DFT results

Compound; Space group; Theory; Electron energy at the onset of rapid impact ionization from G0W0 [eV]; Calculated G₀W₀ bandgap Eg entering the impact ionisation rates [eV]; G0W0 onset of fast hole-initiated impact ionisation [eV]; G0W0 electron lifetime at 15 eV above the CBM [fs]
LiAg2PO4; Pmn21; G0W0 from r2SCAN; 9.5; 3.36; 6.1; 2.18